With r²SCAN, we obtain for Au2GdSi2 [#139] a ΔE_hull of 0.0 meV/atom, a cohesion energy of 4.64 eV atom⁻¹, a N(EF) of 0.23 per eV per atom, a bare electronic specific heat coefficient γ of 2.75 mJ/(mol K²), a calculated density of 10.88 g cm⁻³ and an E_form (SOC) of -0.619 eV atom⁻¹. With r2SCAN+rVV10, we obtain for Y8Ge3CTe4 [#166] a ΔE_hull of 42 meV/atom, a cohesion energy of 5.35 eV atom⁻¹, a N(EF) of 0.08 per eV per atom, a bare electronic specific heat coefficient γ of 2.9 mJ/(mol K²), a calculated density of 5.77 g cm⁻³ and an E_form (SOC) of -1.307 eV atom⁻¹. Calculations on PuPa2Ce3P6 [#12] with r²SCAN yield a ΔE_hull of 13 meV/atom, a cohesion energy of 5.64 eV atom⁻¹, a N(EF) of 0.86 per eV per atom, a bare electronic specific heat coefficient γ of 24.4 mJ/(mol K²) and a calculated density of 7.53 g cm⁻³. Calculations on SrAg2 [P6/mmm] with r²SCAN yield a ΔE_hull of 15 meV/atom, a cohesion energy of 2.78 eV atom⁻¹, a N(EF) of 0.37 per eV per atom, a bare electronic specific heat coefficient γ of 2.58 mJ/(mol K²) and a calculated density of 6.30 g cm⁻³. Calculations on LaZnAlGe2 [P3m1] with r²SCAN yield a ΔE_hull of 0.0 meV/atom, a cohesion energy of 3.91 eV atom⁻¹, a N(EF) of 0.10 per eV per atom, a bare electronic specific heat coefficient γ of 1.20 mJ/(mol K²) and a calculated density of 5.61 g cm⁻³. With r²SCAN, we obtain for Zn5Pt5La2 [#47] a ΔE_hull of 49 meV/atom, a cohesion energy of 4.45 eV atom⁻¹, a N(EF) of 0.42 per eV per atom, a bare electronic specific heat coefficient γ of 11.9 mJ/(mol K²), a calculated density of 12.04 g cm⁻³ and an E_form (SOC) of -0.794 eV atom⁻¹. With r²SCAN, we obtain for TaSe4 [#124] a ΔE_hull of 46 meV/atom, a cohesion energy of 4.17 eV atom⁻¹, a N(EF) of 0.24 per eV per atom, a bare electronic specific heat coefficient γ of 2.80 mJ/(mol K²), a calculated density of 7.20 g cm⁻³ and an E_form (SOC) of -0.549 eV atom⁻¹. Calculations on V3Si2 [#127] with r²SCAN yield a ΔE_hull of 66 meV/atom, a cohesion energy of 5.21 eV atom⁻¹, a N(EF) of 0.59 per eV per atom, a bare electronic specific heat coefficient γ of 6.90 mJ/(mol K²) and a calculated density of 5.32 g cm⁻³. Calculations on Ni2MgO4 [#62] with r2SCAN+U yield a ΔE_hull of 84 meV/atom, a N(EF) of 0.15 per eV per atom, a bare electronic specific heat coefficient γ of 2.45 mJ/(mol K²) and a calculated density of 5.47 g cm⁻³. Calculations on CuScGe2 [#63] with r²SCAN yield a ΔE_hull of 180 meV/atom, a cohesion energy of 4.27 eV atom⁻¹, a N(EF) of 0.31 per eV per atom, a bare electronic specific heat coefficient γ of 2.88 mJ/(mol K²) and a calculated density of 6.20 g cm⁻³. Calculations on Hf10CrSb5 [I422] with r²SCAN yield a ΔE_hull of 5 meV/atom, a cohesion energy of 5.48 eV atom⁻¹, a N(EF) of 0.68 per eV per atom, a bare electronic specific heat coefficient γ of 25.4 mJ/(mol K²), a calculated density of 12.04 g cm⁻³ and an E_form (SOC) of -0.489 eV atom⁻¹. With r²SCAN, we obtain for Al2La3Ge2 [#71] a ΔE_hull of 0.0 meV/atom, a cohesion energy of 4.63 eV atom⁻¹, a N(EF) of 0.39 per eV per atom, a bare electronic specific heat coefficient γ of 6.51 mJ/(mol K²) and a calculated density of 5.57 g cm⁻³. Calculations on ZnCu3Ge [#2] with r²SCAN yield a ΔE_hull of 84 meV/atom, a cohesion energy of 3.38 eV atom⁻¹, a N(EF) of 0.24 per eV per atom, a bare electronic specific heat coefficient γ of 2.75 mJ/(mol K²) and a calculated density of 8.18 g cm⁻³. With r²SCAN, we obtain for ScPd5Si [P4/mmm] a ΔE_hull of 0.0 meV/atom, a cohesion energy of 5.01 eV atom⁻¹, a N(EF) of 0.16 per eV per atom, a bare electronic specific heat coefficient γ of 2.59 mJ/(mol K²) and a calculated density of 9.29 g cm⁻³. With r²SCAN, we obtain for Rh2Zr3Sc2 [#12] a ΔE_hull of 99 meV/atom, a cohesion energy of 5.66 eV atom⁻¹, a N(EF) of 1.03 per eV per atom, a bare electronic specific heat coefficient γ of 17.01 mJ/(mol K²) and a calculated density of 6.44 g cm⁻³. Calculations on YLaGe2 [#38] with r²SCAN yield a ΔE_hull of 50 meV/atom, a cohesion energy of 4.87 eV atom⁻¹, a N(EF) of 0.55 per eV per atom, a bare electronic specific heat coefficient γ of 5.20 mJ/(mol K²) and a calculated density of 6.19 g cm⁻³.